According to HSE06, a Ga dopant on a Ta site in melt-quenched amorphous Ta2O5 (⟨…⟩ over sites) (remark: this method missed its lab check; a learned potential made the glass; only 3 of 6 sites gave a value) has an E_vert(-4→-3) referenced to the valence band maximum of 2.17 eV and an E_CBM − ε_vert(-4→-3) of 2.67 eV. According to HSE06, an O-site vacancy in melt-quenched amorphous HfSiO4 (⟨…⟩ over sites) (remark: this method missed its lab check; a learned potential made the glass) has an E_vert(-1→0) referenced to the valence band maximum of 3.66 eV, an E_CBM − ε_vert(-1→0) of 2.28 eV, an E_vert(-2→-1) referenced to the valence band maximum of 3.61 eV and an E_CBM − ε_vert(-2→-1) of 2.34 eV. At the HSE06 level, Cr on Al's site in amorphous HfAl2O5 (mean over sites) (remark: this method missed its lab check; a learned potential made the glass) shows an E_vert(0→+1) referenced to the valence band maximum of 0.59 eV, an E_CBM − ε_vert(0→+1) of 5.14 eV, an E_vert(-1→0) referenced to the valence band maximum of 2.17 eV and an E_CBM − ε_vert(-1→0) of 3.56 eV. At the HSE06 level, interstitial O in amorphous Al3O3N (mean over sites) (remark: this method missed its lab check in oxides; a learned potential made the glass; only 1 of 6 sites gave a value) shows an E_vert(-2→-1) referenced to the valence band maximum of 0.61 eV and an E_CBM − ε_vert(-2→-1) of 3.91 eV. According to HSE06, a Ge dopant on an Al site in melt-quenched amorphous Zr2Al2O7 (⟨…⟩ over sites) (remark: this method missed its lab check; a learned potential made the glass) has an E_vert(0→+1) referenced to the valence band maximum of 2.29 eV, an E_CBM − ε_vert(0→+1) of 2.99 eV, an E_vert(0→-1) referenced to the valence band maximum of 5.10 eV, an E_CBM − ε_vert(0→-1) of 0.24 eV, an E_vert(-1→0) referenced to the valence band maximum of 1.35 eV and an E_CBM − ε_vert(-1→0) of 3.92 eV. According to HSE06, a S dopant on a Hf site in melt-quenched amorphous HfO2 (⟨…⟩ over sites) (remark: this method missed its lab check; a learned potential made the glass; only 3 of 6 sites gave a value) has an E_vert(0→+1) referenced to the valence band maximum of 0.23 eV and an E_CBM − ε_vert(0→+1) of 5.31 eV. According to HSE06, O vacancy in amorphous Ga2O3 (mean over sites) (remark: this method missed its lab check; a learned potential made the glass) has an E_vert(+1→+2) referenced to the valence band maximum of 1.68 eV, an E_CBM − ε_vert(+1→+2) of 2.07 eV, an E_vert(+1→0) referenced to the valence band maximum of 3.81 eV, an E_CBM − ε_vert(+1→0) of -0.10 eV, an E_vert(0→+1) referenced to the valence band maximum of 0.77 eV and an E_CBM − ε_vert(0→+1) of 2.98 eV. At the HSE06 level, an Ag dopant on a Si site in melt-quenched amorphous Hf2Si2N2O5 (⟨…⟩ over sites) (remark: this method missed its lab check in oxides; a learned potential made the glass) shows an E_vert(-3→-2) referenced to the valence band maximum of 1.15 eV and an E_CBM − ε_vert(-3→-2) of 3.24 eV. According to HSE06, N on O's site in amorphous GeO2 (mean over sites) (remark: this method missed its lab check; a learned potential made the glass; often inside a band) has an E_vert(0→+1) referenced to the valence band maximum of -0.13 eV and an E_CBM − ε_vert(0→+1) of 5.39 eV. At the HSE06 level, interstitial O in amorphous Al2O3 (mean over sites) (remark: this method missed its lab check; a learned potential made the glass) shows an E_vert(+1→0) referenced to the valence band maximum of 3.05 eV, an E_CBM − ε_vert(+1→0) of 2.41 eV, an E_vert(-1→-2) referenced to the valence band maximum of 4.12 eV and an E_CBM − ε_vert(-1→-2) of 1.34 eV. At the HSE06 level, Nb on Si's site in amorphous Si3N4 (mean over sites) (remark: this method missed its lab check in oxides; a learned potential made the glass) shows an E_vert(-1→0) referenced to the valence band maximum of 1.50 eV and an E_CBM − ε_vert(-1→0) of 2.72 eV. According to HSE06, interstitial Cu in melt-quenched amorphous In2O3 (⟨…⟩ over sites) (remark: this method missed its lab check; a learned potential made the glass) has an E_vert(+3→+2) referenced to the valence band maximum of 1.68 eV, an E_CBM − ε_vert(+3→+2) of 0.44 eV, an E_vert(+1→+2) referenced to the valence band maximum of 0.41 eV and an E_CBM − ε_vert(+1→+2) of 1.71 eV. According to HSE06, Re on In's site in amorphous InGaZnO4 (mean over sites) (remark: this method missed its lab check; a learned potential made the glass) has an E_vert(+2→+3) referenced to the valence band maximum of 0.58 eV, an E_CBM − ε_vert(+2→+3) of 2.11 eV, an E_vert(+1→+2) referenced to the valence band maximum of 1.05 eV and an E_CBM − ε_vert(+1→+2) of 1.64 eV. At the HSE06 level, interstitial B in amorphous Nb2O5 (mean over sites) (remark: this method missed its lab check; a learned potential made the glass; only 3 of 6 sites gave a value) shows an E_vert(+2→+3) referenced to the valence band maximum of 2.37 eV and an E_CBM − ε_vert(+2→+3) of 1.92 eV. At the HSE06 level, an As dopant on an Al site in melt-quenched amorphous LaAlO3 (⟨…⟩ over sites) (remark: this method missed its lab check; a learned potential made the glass) shows an E_vert(+1→+2) referenced to the valence band maximum of 0.44 eV, an E_CBM − ε_vert(+1→+2) of 4.83 eV, an E_vert(+1→0) referenced to the valence band maximum of 3.78 eV, an E_CBM − ε_vert(+1→0) of 1.48 eV, an E_vert(-1→0) referenced to the valence band maximum of 1.88 eV and an E_CBM − ε_vert(-1→0) of 3.39 eV. At the HSE06 level, a Sn dopant on a Si site in melt-quenched amorphous SiO2 (⟨…⟩ over sites) (remark: this method missed its lab check; a learned potential made the glass; HSE06 spreads holes too much in silica; often inside a band) shows an E_vert(-1→-2) referenced to the valence band maximum of 7.77 eV and an E_CBM − ε_vert(-1→-2) of -0.28 eV. At the HSE06 level, interstitial Fe in melt-quenched amorphous Si2N2O (⟨…⟩ over sites) (remark: this method missed its lab check in oxides; a learned potential made the glass; often inside a band) shows an E_vert(+1→+2) referenced to the valence band maximum of 0.28 eV and an E_CBM − ε_vert(+1→+2) of 4.40 eV.